Task: estimate the PET-MAD-S 1.6 (machine-learned potential) result for CsHF (C2/m).
Answer: average volume per atom 22.9 A^3/atom